Calculated properties

r2SCAN+DMFT at 600 K with a fixed double counting gives TaNbMn4Sn2 (P4/mmm) (double counting: fixed, bands: r2scan, kelvin: 600) a magnetic ions' share of the states at the poorer edge of the gap by DMFT, taken as 0 if there is no gap or a wide band sets it of 0.00 %.
r2SCAN+DMFT at 600 K with a fixed double counting gives Y3Co13Al2 (Cmmm) (double counting: fixed, bands: r2scan, kelvin: 600) a magnetic ions' share of the states at the poorer edge of the gap by DMFT, taken as 0 if there is no gap or a wide band sets it of 0.00 %.
PBEsol+DMFT at 600 K gives AcCoO3 (C2/c) (double counting: following, kelvin: 600) a magnetic ions' share of the states at the poorer edge of the gap by DMFT, taken as 0 if there is no gap or a wide band sets it of 72 %.
r2SCAN+DMFT at 600 K with J = 1 eV and a fixed double counting gives TiFe2Zn (Fm-3m) (j: 1.0, double counting: fixed, bands: r2scan, kelvin: 600) a magnetic ions' share of the states at the poorer edge of the gap by DMFT, taken as 0 if there is no gap or a wide band sets it of 0.00 %.